Computed values

With r2SCAN, we obtain for Ta3Cr3N (Fd-3m) a plasma frequency of 1.67 eV, a rms Fermi velocity of 1.49 ×10⁵ m/s, a resistivity times mean free path of 31.1 ×10⁻¹⁶ Ω m² and a spin polarisation of current of -10 %.